Simulation summary

DFT (r2SCAN) gives Mg2ZnGa in P4/mmm, No. 123 an average QTAIM atomic volume of Mg of 6.6 Å3, an average QTAIM atomic volume of Zn of 27.4 Å3 and an average QTAIM atomic volume of Ga of 30.9 Å3.
DFT (r2SCAN) gives EuIr2GeSi in I4mm, No. 107 a Eu spin moment magnitude (with SOC) of 6.68 μ_B and a total spin magnetization with SOC of 6.87 μB per formula unit.
DFT (PBEsol) predicts that Gd2MoO2 in I4/mmm, No. 139 has an electronic density of states near the Fermi level (within about 0.2 eV) of 0.721 states/eV per atom, a spin polarisation in the vicinity of the Fermi level of -77.61 % and a largest atomic spin magnetic moment of 6.804 μ_B.
r2SCAN+U gives cesium hexafluoromanganate(IV) in Fm-3m, No. 225 a mass-specific isochoric heat capacity at 298 K of 0.437 kJ/(kg K).
DFT (r2SCAN) predicts that MgB3N3Se(0001) surface in P-3, No. 147 has a surface energy σ of 0.0 J/m².
r2SCAN with HSE06's shift predicts that amorphous Si74H21C5 at 2.117 g/cm³ (remark: a learned potential made the glass; this method failed a lab check: refractive index) has a refractive index n at λ = 633 nm of 3.889.
DFT (r2SCAN) gives MgZn4Se2Te3 in R3m (+2% uniaxial strain along [11-20]) an orientationally averaged effective hole mass (harmonic average) of 0.301 m_e, a total energy per atom referenced to zero strain of 2.017 meV atom⁻¹ and a σ_uniaxial (tensile > 0) of 1.218 GPa.
DFT (r2SCAN) gives ZrIrAgAl in F-43m, No. 216 a minimum optical phonon frequency ω_min at the Γ point (imaginary modes negative) of 74.28 cm-1.
r2SCAN + SOC predicts that electron carriers in Cu2InGaSe4 in I-4, No. 82 (remark: The undoped crystal's own electrons and holes change the coefficient by 10 μV/K or more up to 10¹⁸ per cm³ at 600 K and up to 10¹⁹ at 900 K, and the second set's often at heavier doping and lower temperature too. Those values hang on the gap, and on giving electrons and holes the same relaxation time. r2SCAN usually makes a gap too narrow. HSE06 gives these bands a gap of 1.03 eV) has a thermopower at 900 K for a doping level of 1e+18 cm⁻³ of -131 μV/K and a thermopower at 900 K for a doping level of 1e+19 cm⁻³ of -132 μV/K.
DFT (PBEsol) gives Ti_Sc (8-fold site) in Sc5Ge3 in P6_3/mcm, No. 193 (1-in-20 replacement) an electronic density of states near the Fermi level (within about 0.4 eV) of 0.717 states/eV per atom.
DFT (r2SCAN) gives Ni5Zn2Ga in I4/mmm, No. 139 an ωp of 4.20 eV, an rms band velocity at the Fermi level of 3.71 ×10⁵ m/s, a ρ0 × λ of 11.5 ×10⁻¹⁶ Ω m², a minimum plasma frequency of 3.78 eV, an ωp,max of 4.93 eV and a product of bulk resistivity and mean free path (ρ0λ) along the optimal axis of 8.74 ×10⁻¹⁶ Ω m².
DFT (r2SCAN) gives Pd13Bi3 in Amm2, No. 38 a calculated VBM–CBM gap of 0.0 eV.
MS-B86bl gives CaSn2Sb in P4/mmm, No. 123 a formation energy of -0.4 eV per atom.
r2SCAN+U gives BaMo2(PO4)3 in R-3c (remark: the magnetic order is undecided) a largest local moment of 1.47 μ_B, a spontaneous magnetization of 0.23 T, an abs(P(EF)) of 100 % and a lowest energy among non-FM spin configurations, referenced to FM of 3 meV per magnetic atom.
r2SCAN + SOC predicts that RbKSiSeS2 in C2/m, No. 12 has a valence-band spin splitting of 0.00 meV, a valence-band spin-splitting coefficient α of 0.00 eV Å, a spin-splitting energy ΔE (CB) of 0.00 meV and a coefficient α of the linear-in-k spin splitting in the conduction band of 0.00 eV Å.
r2SCAN+rVV10 predicts that CsBaAcCl6 in P-31c, No. 163 has a size of the Cl NMR quadrupolar coupling CQ of 3.49 MHz and a highest NQR transition frequency for Cl of 1.99 MHz.